First-principles data

At the r2SCAN level, LiAl7 (space group Fm-3m) shows a cell volume V (Z = 4) of 512.0 Å³ and a volume per atom of 16.00 Å³.
At the r²SCAN+U level, orthorhombic Ba2CeCu4O8 (space group Cmmm, no. 65) shows a volume of the conventional unit cell of 411.3 Å³ and a number of formula units Z of 2.
At the PET-MAD-S 1.6+D3(BJ) (machine-learned potential) level, monoclinic In4S3Se (space group Pm, no. 6) shows a unit-cell volume of 196.3 Å³ and a number of formula units Z of 1.
According to r²SCAN+rVV10, cubic NpOs2 (space group Fm-3m, no. 225) has a unit-cell volume of 232.4 Å³ and a number of formula units Z of 4.
At the r2SCAN level, orthorhombic tin dioxide (SnO2) (space group Fdd2, no. 43) shows a unit cell volume of 1553 Å³ and a number of formula units Z of 24.
According to PBEsol, tetragonal AuRh (space group I4_1/amd, no. 141) has a unit-cell volume (Z = 4) of 122.2 Å³ and a volume per atom of 15.27 Å³.
According to r²SCAN+rVV10, hexagonal CN3P (space group P6_3/mmc, no. 194) has a volume of the unit cell of 765.0 Å³, a number of atoms in the cell of 60 and a volume per atom of 12.75 Å³.
At the r2SCAN level, TbCu2In (space group Fm-3m) shows a unit cell volume of 286.6 Å³, a number of formula units Z of 4 and a volume per atom of 17.91 Å³.
According to MACE-MPA-0 (machine-learned potential), hexagonal AgSi3 (space group P6_3/mmc, no. 194) has a unit cell volume (Z = 2) of 130.6 Å³.
According to PBEsol, tetragonal Al3CuLa (space group I4mm, no. 107) has a unit cell volume of 192.6 Å³ and a number of atoms in the cell of 10.
According to PBEsol, orthorhombic PbSn3Te4 (space group Cmmm, no. 65) has a conventional cell volume (16 atoms) of 506.9 Å³.
According to SCAN, cubic PZO has a conventional cell volume of 71.72 Å³ and a number of formula units Z of 1.